Simulation summary

With optB88-vdW+U, we obtain for Gd$_3$Cu$_2$AgO$_6$ (gadolinium copper silver oxide) [C2/m] (remark: another spin order may be lower) a magnetic moment per formula unit of 21.0 μB.
With r²SCAN, we obtain for ZnAlRhO$_4$ (zinc aluminum rhodium oxide) [Imma] a magnetic moment per formula unit of 0.00 μB.
Calculations on Cu$_2$HgSiTe$_2$S$_2$ [C2] with r²SCAN yield a magnetic moment per formula unit of 0.00 μB.
With r²SCAN, we obtain for MnCoPtAl [F-43m] a magnetic moment per formula unit of 5.02 μB.